DFT results

We ran LDA on RhCu2Al (F-43m) and found that its electronic density of states near the Fermi level (within about 0.2 eV) is 0.425 states/eV per atom and its ⟨vF⟩ is 6.586 10⁵ m/s.
When a neutral C vacancy in Mg2Sc6CO (Fm-3m) (40-atom cell, from the pure elements) is calculated with LDA (remark: doubtful: it includes the strain energy of another functional's geometry), the E_f is 2.2 eV.
When Au2Pb5 (R-3m) is calculated with PET-OMAD-S (machine-learned potential), the average volume per atom is 29 Å³ per atom.
We ran HSE06+SOC on n-type carriers in Ag2Al2GeO6 (C2/m) and found that its max. power factor/τ (T = 300 K) is 3.3 ×10¹⁰ W/(m K² s), its max. power factor/τ (T = 600 K) is 9.2 ×10¹⁰ W/(m K² s) and its max. power factor/τ (T = 900 K) is 17 ×10¹⁰ W/(m K² s).
When VNi9Si2 (P4/mmm) is calculated with r2SCAN+SOC, the orbital moment per V atom (M ∥ c) is -0.005 μB and the orbital magnetic moment of vanadium with spins along the a axis is -0.002 μB.
We ran r2SCAN on ZrSi(001)/Si(111) interface with Ga substituted for Si (1.95×10¹⁴ per cm²) (remark: an idealized interface; this method failed its lab check) and found that its n-type SBH modulation by the interfacial dopant, relative to the undoped contact is 0.41 eV.
When ZrTi3Se8 (R-3m) is calculated with r2SCAN+rVV10, the layer strain upon isolation from the bulk is 0.0 %, the interlayer distance in the bulk crystal is 6.29 angstrom and the nearest atom-pair distance across the interlayer gap is 3.78 angstrom.
When TaNbIr (Fmmm) is calculated with PBEsol, the bulk modulus B is 247 GPa.